First-principles data

monoclinic Bi1 O4 Y1 (P2/c, #13) by r2SCAN => unit cell volume (12 atoms) 157.9 Å³
MgNi5Sn (P4/mmm) by rVV10 => unit cell volume 98.10 Å³, number of formula units Z 1
orthorhombic Rh2 Si1 (Pnma, #62) by r2SCAN+D3 => unit cell volume (12 atoms) 155.3 Å³, volume per atom 12.94 Å³
elpasolite Cs2NaHoCl6 by r2SCAN+rVV10 => unit cell volume (Z = 4) 1193 Å³, volume per atom 29.83 Å³
akimotoite (MgSiO3) (R-3, #148) by r2SCAN => unit cell volume (hexagonal axes) 262.8 Å³, number of formula units Z 6
monoclinic F1 In1 Se1 (C2/m, #12) by LDA => unit cell volume (12 atoms) 241.6 Å³, volume per atom 20.13 Å³
CrRe3Fe2Al2 (Fmmm) by SevenNet-0 (machine-learned potential) (remark: doubtful: it relaxed to a cell whose proportions differ from the given one's by over 8%) => unit cell volume 428.0 Å³, number of formula units Z 4
orthorhombic B7 Os1 Tb3 (Cmcm, #63) by r2SCAN => unit cell volume (Z = 4) 521.4 Å³